DFT results

Q: What does r2SCAN+rVV10 give for I₂Sn₂Te in No. 166?
A: The calculated EP at the smallest direct gap is 0.48 eV.

Task: estimate the r2SCAN (on a learned potential's structures, which DFT didn't relax again where its forces were small, with any size correction from that potential's own relaxations) result for rubidium calcium fluoride (RbCaF₃) in No. 221 (ion: F, by: vacancy, directions: 1).
Answer: F vacancy migration barrier 0.39 eV

Task: estimate the PBEsol result for Si: the Si(001) surface with 2 Br and 1 H added, and 2 Si removed, structure aac9a6.
Answer: energy referenced to the starting point -2.45 eV

Q: What does HSE06@PBE give for Br₃HK₄ in No. 221?
A: The calculated band gap is 4.38 eV.